First-principles data

At the PBEsol level, AuBa2O2F in R-3m shows a formation enthalpy of -2.34 eV per atom. At the r2SCAN level, intermetallic ZrCoNiAl in F-43m shows a magnetic polarization J of 0.41 T and a degree of spin polarisation at the Fermi energy of 91 %. According to r2SCAN, IrZn8Ga2 in C2/m has a R at λ = 450 nm of 63 %, a R at λ = 550 nm of 60 %, a R at λ = 633 nm of 60 % and a R at λ = 650 nm of 59 %. According to r2SCAN, intermetallic Ir6GaAl5 in Cmmm has a ρλ along the worst axis of 23.6 ×10⁻¹⁶ Ω m². According to rev-vdW-DF2, hP12-tungsten diboride in P6_3/mmc has an elastic stiffness coefficient c33 of 681 GPa, an elastic stiffness coefficient c44 of 222 GPa and an elastic stiffness coefficient c66 of 224 GPa. At the r2SCAN level, intermetallic Y4Ru2Au in R-3m shows a hyperbolic window width of 0.00 eV and an average imaginary part of the interband relative permittivity (800–2500 nm) of 37. At the r2SCAN level, YNpAs2 (yttrium neptunium arsenide) in P4/mmm shows an occupation n_4d per Y atom of 1.9, an occupation n_6d per Np atom of 2.3, an occupation n_5f per Np atom of 4.1, an E_F-referenced center of mass of the occupied Np 5f partial DOS of -0.75 eV, an occupation n_4s per As atom of 1.5 and an E_F-referenced center of mass of the occupied As 4s partial DOS of -10.40 eV. At the HSE06 + SOC level, hole transport in trigonal GST-147 shows a thermoelectric power at 600 K and a carrier density of 1e+18 cm⁻³ of 113 μV/K, a thermoelectric power at 600 K and a carrier density of 1e+19 cm⁻³ of 231 μV/K and a thermoelectric power at 600 K and a carrier density of 1e+20 cm⁻³ of 154 μV/K. According to r2SCAN, ThSiSe in I4/mmm has a density of states at the Fermi level of 0.13 per eV per atom. According to r2SCAN with HSE06 band edges, the Ba self-interstitial (Ba(i)) in BaAl4O7 (barium aluminum oxide) in Pnma (remark: further charges may be stable) has a (+2/+1) CTL above the VBM of 5.16 eV. At the r2SCAN level, YRhGa3Ge (yttrium rhodium gallium germanide) in I4mm shows a shear modulus μ of 44.6 GPa, a Young modulus of 116 GPa, a Poisson's ratio ν of 0.30, a calculated density of 7.14 g/cc, a bulk modulus −V(∂P/∂V) of 96.0 GPa and a universal anisotropy index A^U of 0.28. At the SevenNet-0 (machine-learned potential) level, NbTaAsP in Cm shows a bulk elastic modulus of 166 GPa. At the r2SCAN level, Cu6Fe2SnS8 in P-4m2 (at 300 K) shows a frequency ω at which the normalized cumulative κ_L of 100 nm grains reaches 50% of 45 cm-1 and a frequency ω at which the normalized cumulative κ_L of 100 nm grains reaches 90% of 79 cm-1. According to HSE06, as a correction to r2SCAN+rVV10, the (001) surface of WMoO6 in P21/m has a surface ionization potential from the HSE06 hybrid functional of 9.22 eV and an electron affinity χ of the lowest-energy surface calculated with HSE06 of 6.57 eV. At the HSE06 level, Ge7Si2C in R3m (at 12 GPa) shows a theoretical band gap E_g of 0.00 eV. At the r2SCAN level, Sm3SbO3 in C2/m shows a low-frequency dielectric constant of 25.3. At the r2SCAN level, La2MgCu4Si3 in P-4m2 shows a shear modulus μ of 56.3 GPa, a Young modulus of 142 GPa, a Poisson's ratio ν of 0.26, a calculated density of 5.97 g/cc, a bulk modulus −V(∂P/∂V) of 97.2 GPa and a universal anisotropy index A^U of 0.36. According to r2SCAN with the gap of HSE06, with independent particles, Ca3Al2Sb4 (calcium aluminum antimonide) in Pnnm has a k_film(365 nm) of 2.54 and a n_film(365 nm) of 3.96. According to PBEsol, intermetallic Ir2Rh3Pt2 in C2/m has an average volume per atom of 14.1 Å^3/atom. At the r2SCAN level, ZrCo6Zn6 in Immm shows a Zr 4d partial density of states at the Fermi level per eV per Zr atom of 0.99, a Co 3d partial density of states at the Fermi level per eV per Co atom of 0.39 and a Zn 3d partial density of states at the Fermi level per eV per Zn atom of 0.009. According to PBEsol, BaCaZnTe3 (barium calcium zinc telluride) in Cmcm has a lowest q = 0 optical phonon frequency ν_opt (minus sign if imaginary) of 25.54 cm-1, an average ε_∞ of 7.658 and a static refractive index n(0) averaged over directions of 2.767. According to r2SCAN, Li3BO3 in P21/c has a Li a-axis RMS displacement at 298 K of 0.109 Å, a r.m.s. amplitude of vibration of lithium parallel to the b axis at 298 K of 0.106 Å, a root mean square atomic displacement (Li, ∥ c, 298 K) of 0.105 Å, a B a-axis RMS displacement at 298 K of 0.082 Å, a r.m.s. amplitude of vibration of boron parallel to the b axis at 298 K of 0.076 Å and a root mean square atomic displacement (B, ∥ c, 298 K) of 0.073 Å. According to r2SCAN, Li2ReCl6 (lithium rhenium chloride) in Pnnm has a hole eff. mass (c direction) of 7.1 m_e, a m_h* (∥ a) of 20 m_e and a m_h* (∥ b) of 27 m_e. At the QSGW level, tin sesquioxide in R-3 shows a theoretical band gap E_g of 5.17 eV. At the HSE06 level, Ga3InN3As in R3m shows a theoretical band gap E_g of 0.00 eV. According to r2SCAN, Ba3NbO6 (barium niobium oxide) in P1 (remark: the magnetic order is undecided) has a magnetization M of 0.10 μB per atom. According to r2SCAN, LaMgSi (lanthanum magnesium silicide) in Pnma has a ħω_p (intraband, unscreened) of 2.35 eV, a lowest bare plasma energy over all polarisations of 2.10 eV, a lowest volume plasmon energy E_p of 13.00 eV, an absorptance averaged over the solar spectrum in the opaque limit of 50 %, a T_vis of a 10 nm film of 25 % and a hyperbolic window width of 0.00 eV. At the r2SCAN+U level, CoCdP2O7 in C2 shows a bulk elastic modulus of 131 GPa. At the r2SCAN+rVV10 level, BaUS3 (barium uranium sulfide) in Imma shows an electron effective mass m_e* along the c direction of 1.1 m_e, an electron mass parallel to the b-axis of 1.8 m_e and an effective mass of electrons along the crystallographic a axis of 5.0 m_e. According to r2SCAN, CoNi2Cu in P4/mmm has an interband ε_2 at 0.5 eV of 52, an interband ε_2 at 0.75 eV of 47, an interband ε_2 at 1 eV of 45, an interband ε_2 at 1.25 eV of 38, an interband ε_2 at 1.5 eV of 28 and an interband ε_2 at 2 eV of 18. According to HSE06, the H interstitial (H(i)) in amorphous aluminum-oxygen (40 at.% Al and 60 at.% O) (remark: this method missed its lab check; a learned potential made the glass) has a SD of vertical charge transition level from E_VBM across defect sites (q: 0 → +1) of 1.04 eV, a SD of vertical charge transition level from E_VBM across defect sites (q: 0 → -1) of 0.31 eV and a SD of vertical charge transition level from E_VBM across defect sites (q: -1 → 0) of 0.26 eV. At the r2SCAN level, Cu2MnCr3S8 (copper manganese chromium sulfide) in Pmna shows an avg. Bader charge (Cu) of 0.64 e, an avg. Bader charge (Mn) of 1.34 e, an avg. Bader charge (Cr) of 1.40 e and an avg. Bader charge (S) of -0.85 e.